1. orthorhombic SrAu<sub>2</sub>P<sub>4</sub> (space group Fddd): HSE06 + spin-orbit coupling undoped thermopower at room temperature with ∇T along a 198 μV/K, undoped thermopower at 600 K with ∇T along a 144 μV/K, undoped thermopower at 900 K with ∇T along a 125 μV/K, Seebeck coefficient along b at zero doping and T = 300 K 296 μV/K, Seebeck coefficient along b at zero doping and T = 600 K 132 μV/K, Seebeck coefficient along b at zero doping and T = 900 K 79 μV/K
2. monoclinic PtSnSe<sub>4</sub> (space group P2/m): r2SCAN + spin-orbit coupling (remark: The undoped crystal's own electrons and holes change the coefficient by 10 μV/K or more up to 10¹⁸ per cm³ at 600 K and up to 10¹⁹ at 900 K, and the second set's often at heavier doping and lower temperature too. Those values hang on the gap, and on giving electrons and holes the same relaxation time. r2SCAN usually makes a gap too narrow. HSE06 gives these bands a gap of 0.86 eV) intrinsic Seebeck coefficient along the least conductive principal axis at room temperature -279 μV/K, intrinsic Seebeck coefficient along the least conductive principal axis at 600 K -55 μV/K, intrinsic Seebeck coefficient along the least conductive principal axis at 900 K 7 μV/K
3. orthorhombic Rb<sub>2</sub>Se<sub>3</sub> (space group Cmc2<sub>1</sub>): r2SCAN + spin-orbit coupling (remark: The undoped crystal's own electrons and holes change the coefficient by 10 μV/K or more up to 10¹⁹ per cm³ at 900 K, and the second set's often at heavier doping and lower temperature too. Those values, of which some even have their sign reversed, hang on the gap, and on giving electrons and holes the same relaxation time. r2SCAN usually makes a gap too narrow. HSE06 gives these bands a gap of 1.55 eV) thermoelectric power of the undoped crystal at 600 K -678 μV/K, thermoelectric power of the undoped crystal at 900 K -512 μV/K
4. rhombohedral indium monotelluride (space group R3m): HSE06 + spin-orbit coupling thermoelectric power of the undoped crystal at 600 K -60 μV/K, thermoelectric power of the undoped crystal at 900 K -69 μV/K
5. orthorhombic Ga<sub>2</sub>SnSe<sub>4</sub> (space group Cccm): r2SCAN + spin-orbit coupling undoped thermopower at 900 K with ∇T along a -612 μV/K, Seebeck coefficient along b at zero doping and T = 900 K 235 μV/K, intrinsic S<sub>cc</sub>(900 K) 109 μV/K
6. triclinic silver bichromate (space group P-1): r2SCAN + spin-orbit coupling (remark: The undoped crystal's own electrons and holes change the coefficient by 10 μV/K or more up to 10¹⁸ per cm³ at 900 K, and the second set's often at heavier doping and lower temperature too. Those values hang on the gap, and on giving electrons and holes the same relaxation time. r2SCAN usually makes a gap too narrow. HSE06 gives these bands a gap of 2.42 eV) thermoelectric power of the undoped crystal at 900 K 83 μV/K
7. WO3 (space group Pbcm): r2SCAN + spin-orbit coupling thermoelectric power of the undoped crystal at 900 K -573 μV/K
8. monoclinic Cu<sub>3</sub>POSe<sub>3</sub> (space group Cm): HSE06 + spin-orbit coupling thermoelectric power of the undoped crystal at 600 K -419 μV/K, thermoelectric power of the undoped crystal at 900 K -259 μV/K
9. Bi6GeTe10 (space group R-3m): r2SCAN + spin-orbit coupling (remark: The undoped crystal's own electrons and holes change the coefficient by 10 μV/K or more up to 10¹⁹ per cm³ at 300 K, up to 10²⁰ at 600 K and up to 10²⁰ at 900 K, and the second set's often at heavier doping and lower temperature too. Those values, of which some even have their sign reversed, hang on the gap, and on giving electrons and holes the same relaxation time. r2SCAN usually makes a gap too narrow. HSE06 gives these bands a gap of 0.02 eV) undoped thermopower at room temperature with ∇T along a -21 μV/K, undoped thermopower at 600 K with ∇T along a -15 μV/K, undoped thermopower at 900 K with ∇T along a -35 μV/K
10. monoclinic BiSb<sub>3</sub>Te<sub>6</sub> (space group Cm): r2SCAN + spin-orbit coupling (remark: The undoped crystal's own electrons and holes change the coefficient by 10 μV/K or more up to 10¹⁸ per cm³ at 300 K, up to 10¹⁹ at 600 K and up to 10²⁰ at 900 K, and the second set's often at heavier doping and lower temperature too. Those values hang on the gap, and on giving electrons and holes the same relaxation time. r2SCAN usually makes a gap too narrow. HSE06 gives these bands a gap of 0.12 eV) undoped thermopower at room temperature with ∇T along the direction of best electrical conduction 11 μV/K, undoped thermopower at 600 K with ∇T along the direction of best electrical conduction 15 μV/K, undoped thermopower at 900 K with ∇T along the direction of best electrical conduction 9 μV/K, intrinsic thermopower along the second most conductive direction at room temperature 39 μV/K, intrinsic thermopower along the second most conductive direction at 600 K 25 μV/K, intrinsic thermopower along the second most conductive direction at 900 K 11 μV/K
11. tetragonal In<sub>2</sub>GeTe<sub>4</sub> (space group I-4): HSE06 + spin-orbit coupling undoped thermopower at 600 K with ∇T along a -128 μV/K, undoped thermopower at 900 K with ∇T along a -66 μV/K, intrinsic S<sub>cc</sub>(600 K) -354 μV/K, intrinsic S<sub>cc</sub>(900 K) -255 μV/K
12. orthorhombic MgSnAsP (space group I2<sub>1</sub>2<sub>1</sub>2<sub>1</sub>): HSE06 + spin-orbit coupling thermoelectric power of the undoped crystal at 900 K -566 μV/K